{"formula": "LiO4Tc", "sg": "P63mc", "xc": "DFT (PBE)", "volume of the conventional unit cell (Z = 2) [Å³]": 306.5}
{"formula": "AsCdF6Rb", "sg": "P312", "xc": "r2SCAN meta-GGA", "volume of the conventional unit cell [Å³]": 171.7, "number of formula units Z": 1, "volume per atom [Å³]": 19.07}
{"formula": "CrH5Rb2", "sg": "P4/mmm", "xc": "HSE06 hybrid DFT", "remark": "not the ground state", "volume of the conventional unit cell [Å³]": 145.5, "number of atoms in the cell": 8}
{"formula": "HfNi3", "sg": "Pm-3m", "xc": "HSE06 hybrid DFT", "volume of the conventional unit cell (Z = 1) [Å³]": 50.52}
{"formula": "Au3CuSn3", "sg": "R-3", "xc": "r2SCAN meta-GGA", "volume of the conventional unit cell (hexagonal axes, Z = 6) [Å³]": 929.3, "volume per atom [Å³]": 22.13}
{"formula": "AgSeTe2", "sg": "R3m", "xc": "r²SCAN+rVV10", "volume of the conventional unit cell (hexagonal axes, Z = 3) [Å³]": 305.5, "volume per atom [Å³]": 25.46}
{"formula": "CsCl-type RuSi", "xc": "DFT-LDA", "volume of the conventional unit cell (2 atoms) [Å³]": 24.44}
{"formula": "InNa4ScTe8Y2", "sg": "C2/m", "xc": "r2SCAN meta-GGA", "volume of the conventional unit cell [Å³]": 985.5, "number of atoms in the cell": 32}
{"formula": "C9H8BrNS", "sg": "P-1", "xc": "rVV10", "remark": "doubtful: the cell's symmetry or starting geometry may have kept it from a lower structure", "volume of the conventional unit cell [Å³]": 454.1, "number of formula units Z": 2}
{"formula": "MoN5Ti3", "sg": "P-1", "xc": "r2SCAN meta-GGA", "volume of the conventional unit cell (Z = 8) [Å³]": 702.0}
{"formula": "L12 HfPt3", "xc": "PET-OMAD-S (machine-learned potential)", "volume of the conventional unit cell (Z = 1) [Å³]": 63.15, "volume per atom [Å³]": 15.79}
{"formula": "fluorite-type LaH2", "sg": "Fm-3m", "xc": "DFT-LDA", "volume of the conventional unit cell [Å³]": 171.7, "number of formula units Z": 4}
{"formula": "AuLa2Rh", "sg": "Amm2", "xc": "r2SCAN meta-GGA", "volume of the conventional unit cell [Å³]": 205.9, "number of atoms in the cell": 8}
{"formula": "O6Sc3Y", "sg": "R3", "xc": "DFT (PBEsol)", "volume of the conventional unit cell (hexagonal axes) [Å³]": 375.7, "number of formula units Z": 3}
{"formula": "PdRh4Ti5", "sg": "P4/mmm", "xc": "PET-MAD-S 1.6 (machine-learned potential)", "volume of the conventional unit cell (Z = 1) [Å³]": 149.7, "volume per atom [Å³]": 14.97}
{"formula": "FePt4", "sg": "I4/m", "xc": "r²SCAN+rVV10", "volume of the conventional unit cell (Z = 2) [Å³]": 146.7}